Calculated properties

hybrid DFT (HSE06) predicts that C on Si's site next to interstitial K in α-quartz SiO2 in P3221 (remark: the host may rearrange around C_Si–K_i(-1); shallow levels aren't counted) has a most negative stable charge state of -1 e.

hybrid DFT (HSE06) gives a complex of an Al dopant on a Sn site and a Ga dopant on a Sn site (Al_Sn–Ga_Sn) in rutile SnO2 in No. 136 (remark: shallow levels aren't counted) a most negative stable charge state of -2 e.